When the (001) LiCd5InS7 surface in #6 (against: water) is calculated with band alignment (HSE06, as a correction to r2SCAN+rVV10) (remark: from the mean of two unlike faces), the margin for making hydrogen at pH 7 by HSE06 is -1.01 eV, the margin for making oxygen at pH 7 by HSE06 is 1.99 eV and the limiting margin for splitting neutral water by HSE06 is -1.01 eV.